First-principles data

We ran r2SCAN+rVV10 on Bi₂Ge₃O₉ [P6₃/m] and found that its unit cell volume (Z = 2) is 410.5 Å³.
We ran r2SCAN on Pt₃PdS₄ [C2/m] and found that its unit cell volume is 272.4 Å³, its number of atoms in the cell is 16 and its volume per atom is 17.03 Å³.
When PdAgLiI₆ [C2] is calculated with r2SCAN+rVV10, the unit cell volume is 573.1 Å³, the number of atoms in the cell is 18 and the volume per atom is 31.84 Å³.
When Si5O7Cl6 [C2] is calculated with r2SCAN, the unit cell volume is 887.4 Å³ and the number of formula units Z is 2.
We ran HSE06 on TlI₃ [Pnma] and found that its unit cell volume (16 atoms) is 692.8 Å³ and its volume per atom is 43.30 Å³.
When Ta₂Te₃S [P3m1] is calculated with PBE+D3(BJ), the unit cell volume is 142.4 Å³ and the number of formula units Z is 1.
We ran PBEsol on Ni₄TiMg [F-43m] and found that its unit cell volume (Z = 4) is 294.3 Å³.
When CePuVN4 [P-1] is calculated with r2SCAN, the unit cell volume (Z = 4) is 353.1 Å³ and the volume per atom is 12.61 Å³.
When CS₂ [R-3c] is calculated with HSE06+D3, the unit cell volume (hexagonal axes, 72 atoms) is 2181 Å³.
When Rh [Fm-3m] is calculated with PBE, the unit cell volume is 56.12 Å³ and the number of atoms in the cell is 4.
When PdPt3Ag2Ga2 [I4mm] is calculated with r2SCAN+SOC, the unit cell volume is 245.1 Å³ and the number of atoms in the cell is 16.
When CaGeN₂ [R-3m] is calculated with PBE, the unit cell volume (hexagonal axes, 12 atoms) is 138.6 Å³.
When WZr₄Ge₃ [I4/mcm] is calculated with PBEsol, the unit cell volume is 575.4 Å³ and the number of atoms in the cell is 32.
When Zr₃S₄Te₂ [P3m1] is calculated with HSE06+D3(BJ), the unit cell volume (Z = 1) is 211.9 Å³.
We ran AM05 on TiTaN₂ [Cmc2₁] and found that its unit cell volume (16 atoms) is 161.2 Å³.
When RhNaSe₂ [P-3m1] is calculated with PBEsol, the unit cell volume (Z = 1) is 80.56 Å³ and the volume per atom is 20.14 Å³.
We ran PBEsol on B₄As₃P [P-43m] and found that its unit cell volume (8 atoms) is 104.6 Å³ and its volume per atom is 13.08 Å³.
We ran r2SCAN on Al₂ZnCuY [I4mm] and found that its unit cell volume (Z = 2) is 175.9 Å³.
When GaAlAsP [P3m1] is calculated with WC, the unit cell volume is 86.93 Å³ and the number of formula units Z is 1.
We ran PBEsol on zinc blende GaSb [F-43m] and found that its unit cell volume (8 atoms) is 228.3 Å³.
We ran SevenNet-l3i5 (machine-learned potential) on TiSnPb₂O₆ [P4mm] and found that its unit cell volume (Z = 1) is 138.0 Å³ and its volume per atom is 13.80 Å³.
When Ga₃Pt₄Li [P4/mmm] is calculated with PBE, the unit cell volume is 117.4 Å³, the number of atoms in the cell is 8 and the volume per atom is 14.67 Å³.
When Tc₃AlO₁₂ [R3c] is calculated with r2SCAN, the unit cell volume (hexagonal axes) is 1611 Å³ and the number of formula units Z is 6.
When Rb3Al2GaBi3H3 [R3] is calculated with SevenNet-0+D3(BJ) (machine-learned potential), the unit cell volume (hexagonal axes, Z = 3) is 1029 Å³.
We ran r2SCAN on Ni₄Mg₁₁YbO₁₆ [I4/mmm] and found that its unit cell volume (64 atoms) is 611.2 Å³ and its volume per atom is 9.550 Å³.
We ran LDA on SiGe [P3m1] and found that its unit cell volume is 127.0 Å³ and its number of atoms in the cell is 6.
When MoTa₃N₂ [P3m1] is calculated with r2SCAN, the unit cell volume is 78.54 Å³ and the number of atoms in the cell is 6.
We ran PET-OMat-S (machine-learned potential) on CrFeBSb [Pmn21] and found that its unit cell volume is 105.2 Å³ and its number of formula units Z is 2.
When Ag₂CsF₆ [P4/m] is calculated with r2SCAN, the unit cell volume is 160.4 Å³ and the number of formula units Z is 1.
When Mg2Ir2Al [Immm] is calculated with PBEsol, the unit cell volume is 167.0 Å³ and the number of atoms in the cell is 10.
When InRh₄ZrMg₂ [P4/mmm] is calculated with LAK, the unit cell volume (Z = 1) is 132.5 Å³.
When W3Ge2Si4 [Cm] is calculated with r2SCAN, the unit cell volume is 251.4 Å³ and the number of formula units Z is 2.